orthorhombic La1 N1 O2 Ti1 [Pmma]; PBEsol; unit cell volume: 120.7 Å³; number of atoms in the cell: 10
alpha-quartz GeO2 [P3121]; LDA; unit cell volume: 116.2 Å³; number of atoms in the cell: 9
tetragonal Ge1 Pb7 Sn8 [P-4]; r2SCAN; unit cell volume (16 atoms): 597.7 Å³
hexagonal As1 Pd1 Rh1 [P-62m]; r2SCAN; unit cell volume: 133.7 Å³; number of atoms in the cell: 9; volume per atom: 14.86 Å³
tetragonal Au1 Cd1 Cu1 Si1 Te4 [I-4]; PBEsol; unit cell volume (Z = 2): 458.2 Å³
orthorhombic As4 In5 N1 [Imm2]; PBEsol; unit cell volume: 501.5 Å³; number of formula units Z: 2
Ca5Si2O8(SO4) [Pnma]; r2SCAN; unit cell volume: 1067 Å³; number of formula units Z: 4
trigonal C4 Nb1 Si2 W1 [P3m1]; PBEsol; unit cell volume (8 atoms): 93.86 Å³